First-principles data

When Ca3AlO (Pm-3m) (-1% uniaxial strain along [110]) is calculated with PBEsol, the lowest optical phonon at the zone centre (negative if imaginary) is 146.9 cm⁻¹. We ran MACE-MPA-0 (machine-learned potential) on Sc4TiTe3 (Pm-3m) and found that its lowest optical phonon at the zone centre (negative if imaginary) is -119.1 cm⁻¹. When BaMgAgGe2 (I-4m2) is calculated with PBEsol, the lowest optical phonon at the zone centre (negative if imaginary) is 72.14 cm⁻¹, the resistivity from phonons at 300 K (in the basal plane) is 17.20 μΩ cm, the resistivity from phonons at 300 K (along c) is 20.40 μΩ cm, the electron-phonon coupling constant λ is 0.263 and the electrons' mean free path at 300 K is 12.68 nm. We ran PET-OMAD-S (machine-learned potential) on Zr2AgIn (Pmmm) and found that its lowest optical phonon at the zone centre (negative if imaginary) is 95.70 cm⁻¹. We ran r2SCAN on Hf2TiN3 (Immm) and found that its lowest optical phonon at the zone centre (negative if imaginary) is 131.9 cm⁻¹. When ZrWGe (I4/mmm) is calculated with MACE-MPA-0 (machine-learned potential), the lowest optical phonon at the zone centre (negative if imaginary) is 94.97 cm⁻¹. When V6RhPd (Pm-3) is calculated with SevenNet-0 (machine-learned potential), the lowest optical phonon at the zone centre (negative if imaginary) is 116.7 cm⁻¹. We ran r2SCAN on L21 Ru2MnGa (remark: not the ground state) and found that its lowest optical phonon at the zone centre (negative if imaginary) is 210.7 cm⁻¹. When InGaAl4P6 (P3m1) (-3% biaxial strain in the (0001) plane) is calculated with PBEsol, the lowest optical phonon at the zone centre (negative if imaginary) is 42.54 cm⁻¹, the mean electronic relative permittivity is 9.031, the long-wavelength refractive index (mean over directions) is 3.005 and the birefringence (extraordinary less ordinary index) is 0.078. We ran r2SCAN on BaCaSnSb2 (Cmc21) (on the lattice of BaCaZnSb2) and found that its lowest optical phonon at the zone centre (negative if imaginary) is 39.79 cm⁻¹. We ran HSE06 on CoGe2 (cobalt digermanide) (Cmce) (+3% biaxial strain in the (100) plane) and found that its lowest optical phonon at the zone centre (negative if imaginary) is 109.1 cm⁻¹. We ran PBEsol on In3PSb2 (P3m1) (remark: metallic, and in good metals electrons carry most of the heat; the lattice part leaves out scattering by electrons, so may be too high) and found that its lowest optical phonon at the zone centre (negative if imaginary) is 29.66 cm⁻¹, its mean lattice thermal conductivity at 300 K is 8.434 W/(m K), its lattice thermal conductivity across the c axis at 300 K is 8.668 W/(m K), its lattice thermal conductivity along the c axis at 300 K is 7.966 W/(m K) and its mean lattice thermal conductivity at 300 K with a single isotope of each element is 8.472 W/(m K). We ran PBEsol on MgCd2S3 (P-3m1) and found that its lowest optical phonon at the zone centre (negative if imaginary) is 78.81 cm⁻¹, its mean electronic relative permittivity is 7.877, its long-wavelength refractive index (mean over directions) is 2.807 and its birefringence (extraordinary less ordinary index) is -0.024. We ran PBEsol on NbTi5C6 (P-3m1) (+3% uniaxial strain along [0001]) and found that its lowest optical phonon at the zone centre (negative if imaginary) is 106.0 cm⁻¹. We ran PET-MAD-S 1.6 (machine-learned potential) on Zr2RuHg (P4/mmm) and found that its lowest optical phonon at the zone centre (negative if imaginary) is 69.05 cm⁻¹. When CdI2-type vanadium diiodide (-3% uniaxial strain along [1-100]) is calculated with MACE-MPA-0+D3(BJ) (machine-learned potential), the lowest optical phonon at the zone centre (negative if imaginary) is 95.84 cm⁻¹. When CaZnF5 (C2/c) is calculated with r2SCAN, the lowest optical phonon at the zone centre (negative if imaginary) is 27.53 cm⁻¹. When InAl3BiAs3 (Pm) is calculated with PET-MAD-S 1.6 (machine-learned potential), the lowest optical phonon at the zone centre (negative if imaginary) is 41.45 cm⁻¹. When Mg2PbGeBi4 (I-4) is calculated with r2SCAN, the lowest optical phonon at the zone centre (negative if imaginary) is 22.51 cm⁻¹. When HfTiSi (P-62m) is calculated with PBEsol, the lowest optical phonon at the zone centre (negative if imaginary) is 119.8 cm⁻¹, the resistivity from phonons at 300 K (in the basal plane) is 57.47 μΩ cm, the resistivity from phonons at 300 K (along c) is 12.81 μΩ cm, the electron-phonon coupling constant λ is 0.171 and the electrons' mean free path at 300 K is 8.869 nm. We ran HSE06 on CuPtSn8 (C222) and found that its lowest optical phonon at the zone centre (negative if imaginary) is 39.77 cm⁻¹. When YRu2GeSi (I4mm) is calculated with MACE-MPA-0 (machine-learned potential), the lowest optical phonon at the zone centre (negative if imaginary) is 100.5 cm⁻¹. When KClF2 (R-3m) is calculated with PET-MAD-S 1.6 (machine-learned potential), the lowest optical phonon at the zone centre (negative if imaginary) is 83.69 cm⁻¹. We ran PBEsol on BeZnSe2 (P3m1) (-1.5% uniaxial strain along [0001]) and found that its lowest optical phonon at the zone centre (negative if imaginary) is 70.57 cm⁻¹, its mean lattice thermal conductivity at 300 K is 23.47 W/(m K), its lattice thermal conductivity across the c axis at 300 K is 25.73 W/(m K), its lattice thermal conductivity along the c axis at 300 K is 18.94 W/(m K) and its mean lattice thermal conductivity at 300 K with a single isotope of each element is 25.90 W/(m K).